Computed values

Within r2SCAN+rVV10 and r2SCAN, LaCaAsS (R3m, No. 160) (remark: signs depend on the cell's orientation) is found to have a piezoelectric tensor component e15 of -0.03 C m⁻², a piezoelectric tensor component e22 of 0.04 C m⁻², a piezoelectric tensor component e31 of 0.12 C m⁻² and a piezoelectric tensor component e33 of -0.06 C m⁻².
Nb2Ru3Sn2 (R3m) was studied in r2SCAN (remark: signs depend on the cell's orientation), where its piezoelectric tensor component e15 equals 0.38 C m⁻², its piezoelectric tensor component e22 equals 1.39 C m⁻², its piezoelectric tensor component e31 equals 0.47 C m⁻² and its piezoelectric tensor component e33 equals -0.70 C m⁻².
Within r2SCAN, CuGaCl4 (P-42c) (remark: signs depend on the cell's orientation) is found to have a piezoelectric tensor component e14 of 0.08 C m⁻² and a piezoelectric tensor component e36 of 0.09 C m⁻².
Within r2SCAN, BeHgSe2 (I-42d, No. 122) (remark: signs depend on the cell's orientation) is found to have a piezoelectric tensor component e14 of 0.23 C m⁻² and a piezoelectric tensor component e36 of -0.07 C m⁻².
C5H8LiNO4 (P1) was studied in r2SCAN+rVV10 and r2SCAN (remark: signs depend on the cell's orientation), where its piezoelectric tensor component e21 equals -0.17 C m⁻², its piezoelectric tensor component e22 equals 0.47 C m⁻², its piezoelectric tensor component e23 equals 0.02 C m⁻², its piezoelectric tensor component e24 equals -0.04 C m⁻², its piezoelectric tensor component e25 equals 0.02 C m⁻² and its piezoelectric tensor component e26 equals 0.01 C m⁻².
TiMgSiO5 (Cc, No. 9) was studied in r2SCAN (remark: signs depend on the cell's orientation), where its piezoelectric tensor component e11 equals -0.83 C m⁻², its piezoelectric tensor component e12 equals -0.25 C m⁻², its piezoelectric tensor component e13 equals 2.65 C m⁻², its piezoelectric tensor component e15 equals -1.42 C m⁻², its piezoelectric tensor component e24 equals -0.20 C m⁻² and its piezoelectric tensor component e26 equals -0.13 C m⁻².
Within r2SCAN+rVV10 and r2SCAN, SnGa2Te (I-42d, No. 122) (remark: signs depend on the cell's orientation) is found to have a piezoelectric tensor component e14 of 0.37 C m⁻² and a piezoelectric tensor component e36 of 0.37 C m⁻².
Within r2SCAN+rVV10 and r2SCAN, Mg2TeS (P3m1) (remark: signs depend on the cell's orientation) is found to have a piezoelectric tensor component e15 of 0.14 C m⁻², a piezoelectric tensor component e22 of -0.12 C m⁻², a piezoelectric tensor component e31 of 0.15 C m⁻² and a piezoelectric tensor component e33 of -0.57 C m⁻².
Within r2SCAN+rVV10 and r2SCAN, lithium hydrogen tartrate (P21, No. 4) (remark: signs depend on the cell's orientation) is found to have a piezoelectric tensor component e14 of -0.03 C m⁻², a piezoelectric tensor component e16 of -0.13 C m⁻², a piezoelectric tensor component e21 of -0.09 C m⁻², a piezoelectric tensor component e22 of -0.03 C m⁻², a piezoelectric tensor component e23 of -0.06 C m⁻² and a piezoelectric tensor component e25 of 0.01 C m⁻².
Within r2SCAN and HSE06, CaFeOSe (Cmc21) (remark: signs depend on the cell's orientation) is found to have a piezoelectric tensor component e15 of -0.24 C m⁻², a piezoelectric tensor component e24 of -0.23 C m⁻², a piezoelectric tensor component e31 of -0.13 C m⁻², a piezoelectric tensor component e32 of -0.27 C m⁻² and a piezoelectric tensor component e33 of -0.01 C m⁻².
Within r2SCAN+rVV10 and r2SCAN, MoTeSe (R3m, No. 160) (remark: signs depend on the cell's orientation) is found to have a piezoelectric tensor component e15 of 0.11 C m⁻², a piezoelectric tensor component e22 of -0.60 C m⁻², a piezoelectric tensor component e31 of 0.05 C m⁻² and a piezoelectric tensor component e33 of 0.45 C m⁻².
C10H24BrN2NaO5 (C2) was studied in r2SCAN+rVV10 and r2SCAN (remark: signs depend on the cell's orientation), where its piezoelectric tensor component e14 equals 0.08 C m⁻², its piezoelectric tensor component e16 equals 0.00 C m⁻², its piezoelectric tensor component e21 equals 0.06 C m⁻², its piezoelectric tensor component e22 equals 0.09 C m⁻², its piezoelectric tensor component e23 equals 0.19 C m⁻² and its piezoelectric tensor component e25 equals 0.08 C m⁻².
Within r2SCAN, BiCd2O2(AsO4) (Cmc21) (remark: signs depend on the cell's orientation) is found to have a piezoelectric tensor component e15 of 0.00 C m⁻², a piezoelectric tensor component e24 of 0.41 C m⁻², a piezoelectric tensor component e31 of -0.34 C m⁻², a piezoelectric tensor component e32 of -0.78 C m⁻² and a piezoelectric tensor component e33 of 0.06 C m⁻².
Within r2SCAN, Al7ScN8 (Cm, No. 8) (remark: signs depend on the cell's orientation) is found to have a piezoelectric tensor component e31 of -0.01 C m⁻², a piezoelectric tensor component e32 of 0.08 C m⁻², a piezoelectric tensor component e33 of -0.06 C m⁻² and a piezoelectric tensor component e35 of -0.29 C m⁻².
Within r2SCAN, HgP2 (Pna21, No. 33) (remark: signs depend on the cell's orientation) is found to have a piezoelectric tensor component e15 of 0.03 C m⁻², a piezoelectric tensor component e24 of 0.05 C m⁻², a piezoelectric tensor component e31 of -0.27 C m⁻², a piezoelectric tensor component e32 of -0.25 C m⁻² and a piezoelectric tensor component e33 of -0.07 C m⁻².
Within r2SCAN, Al3LaCaO7 (P21, No. 4) (remark: signs depend on the cell's orientation) is found to have a piezoelectric tensor component e34 of -0.02 C m⁻² and a piezoelectric tensor component e36 of -0.78 C m⁻².
MgV4O8 (Pm) was studied in r2SCAN+U and HSE06 (remark: signs depend on the cell's orientation), where its piezoelectric tensor component e31 equals -0.54 C m⁻², its piezoelectric tensor component e32 equals -1.16 C m⁻², its piezoelectric tensor component e33 equals 0.62 C m⁻² and its piezoelectric tensor component e35 equals 0.13 C m⁻².
Within r2SCAN, Al7YN8 (Cm, No. 8) (remark: signs depend on the cell's orientation) is found to have a piezoelectric tensor component e11 of 1.57 C m⁻², a piezoelectric tensor component e12 of -0.60 C m⁻², a piezoelectric tensor component e13 of -0.58 C m⁻², a piezoelectric tensor component e15 of 0.06 C m⁻², a piezoelectric tensor component e24 of 0.30 C m⁻² and a piezoelectric tensor component e26 of -0.38 C m⁻².
Within r2SCAN, ZnAg2SiSe4 (I-4, No. 82) (remark: signs depend on the cell's orientation) is found to have a piezoelectric tensor component e14 of 0.33 C m⁻², a piezoelectric tensor component e15 of -0.02 C m⁻², a piezoelectric tensor component e31 of -0.04 C m⁻² and a piezoelectric tensor component e36 of 0.06 C m⁻².
Within r2SCAN+U and HSE06, Mn2Na2O3 (P43212, No. 96) (remark: signs depend on the cell's orientation) is found to have a piezoelectric tensor component e14 of 0.01 C m⁻².
Within r2SCAN+U and HSE06, huntite-type neodymium ferroborate (remark: signs depend on the cell's orientation) is found to have a piezoelectric tensor component e11 of 1.03 C m⁻² and a piezoelectric tensor component e14 of -0.35 C m⁻².
Within r2SCAN, CdMg3S4 (P-43m, No. 215) (remark: signs depend on the cell's orientation) is found to have a piezoelectric tensor component e14 of 0.30 C m⁻².